DFT results

crystal  symmetry  method  result
monoclinic Zr$_4$CN$_3$  C2/m, #12  r²SCAN  unit cell volume (16 atoms) 197.3 Å³
Ta2O5  Pbam  PBE  cell volume 251.4 Å³; number of formula units Z 2
orthorhombic ordered Ta$_{1.5}$Nb$_{0.5}$Ga  Amm2, #38  PBEsol  unit-cell volume (12 atoms) 200.7 Å³
rhombohedral AlZrV$_2$O$_6$  R3, #146  r²SCAN  conventional cell volume (hexagonal axes, Z = 3) 312.0 Å³; volume per atom 10.40 Å³
tetragonal SrAg$_2$F$_8$  I422, #97  r²SCAN  conventional cell volume (Z = 2) 350.9 Å³
rhombohedral Ga$_2$SnGeSe$_2$  R3m, #160  SCAN+rVV10  unit cell volume (hexagonal axes) 471.8 Å³; number of formula units Z 3
hexagonal SiSn  P6$_3$mc, #186  LDA  volume of the unit cell 103.4 Å³; number of formula units Z 2
YCo3  R-3m  PBE  cell volume V (hexagonal axes, 36 atoms) 523.8 Å³
L12 Pd$_3$Sn  -  LDA  volume of the conventional unit cell (Z = 1) 61.07 Å³
trigonal AlB$_2$P$_3$  P3m1, #156  PET-MAD-S 1.6 (machine-learned potential)  unit cell volume 171.0 Å³; number of atoms in the cell 12
Hf2TiNb3O9N3  P21  HSE06  unit cell volume (Z = 2) 410.8 Å³; volume per atom 11.41 Å³
monoclinic SrLaFe$_4$O$_7$  C2, #5  PBE+U  unit-cell volume (26 atoms) 381.7 Å³